First-principles data

Boltzmann transport at a constant relaxation time (r²SCAN's bands fitted to HSE06's, with spin-orbit coupling) run on ZnGa2SiN4 (I-4), temperature: 300, bands: hse06, doping: 19 finished: S (p = 10¹⁹ cm⁻³, T = 300 K, constant τ) = 471 uV/K, conductivity mass of holes (p = 10¹⁹ cm⁻³, T = 300 K) = 1.20 m_e, complexity factor at 300 K under 10¹⁹ cm⁻³ hole doping = 5.8, peak thermoelectric power factor (PF) for holes at 300 K with a constant relaxation time of 10 fs = 24.8 μW/(cm K²), maximum p-type power factor along the best axis at 300 K (τ = 10 fs) = 31.2 μW/(cm K²), p-type PF_best/PF_worst at 300 K and the optimal doping for the best axis = 2.5